HSEsol predicts that Cu8In4Al4Te15S [P1] has a unit cell volume of 879.4 Å³ and a number of formula units Z of 1.
HSE predicts that Fe2Nb3Ni [I4/mmm] (remark: doubtful) has a unit cell volume (Z = 4) of 361.1 Å³.
r²SCAN predicts that SrTeI6 [R-3] has a conventional cell volume (hexagonal axes) of 1062 Å³ and a number of formula units Z of 3.
LDA predicts that ordered Hf0.5Zr0.5SSe [P3m1] has a volume of the unit cell (6 atoms) of 133.0 Å³.
r2SCAN+rVV10 predicts that PtS2Se2Sn [C2/m] has a unit cell volume (Z = 2) of 280.1 Å³ and a volume per atom of 23.34 Å³.
r²SCAN predicts that BCrS3 [R-3c] has a volume of the unit cell (hexagonal axes) of 486.6 Å³ and a number of formula units Z of 6.
r²SCAN gives Ag2Ba6Hf3Li4O24Sc6Sr6Te6 [F222] a unit cell volume (228 atoms) of 3944 Å³.
r²SCAN gives F5Li2Sb [Cm] a volume of the conventional unit cell (Z = 2) of 220.2 Å³ and a volume per atom of 13.76 Å³.
r2SCAN+rVV10 predicts that MgNb2S4 [Pnnm] has a unit-cell volume of 250.5 Å³ and a number of formula units Z of 2.
GGA-PBEsol predicts that wurtzite HgSe [P63mc] has a volume of the conventional unit cell (Z = 2) of 116.2 Å³.
r2SCAN+U predicts that Cr2Li5O12V5 [P1] has a cell volume (24 atoms) of 213.8 Å³.
r²SCAN predicts that Co2Th [Cmmm] has a unit cell volume (6 atoms) of 111.5 Å³.
MACE-MPA-0 (machine-learned potential) predicts that cubic perovskite CsCdBr3 [Pm-3m] has a unit cell volume (5 atoms) of 179.9 Å³ and a volume per atom of 35.97 Å³.
r²SCAN gives Hg2SnS2Te [I4/mmm] a cell volume of 301.2 Å³ and a number of formula units Z of 2.
GGA-PBEsol predicts that C2NbZr2 [Immm] has a volume of the conventional unit cell of 143.5 Å³ and a number of atoms in the cell of 10.
r²SCAN gives AuBIr [Fddd] a unit-cell volume (Z = 16) of 637.0 Å³.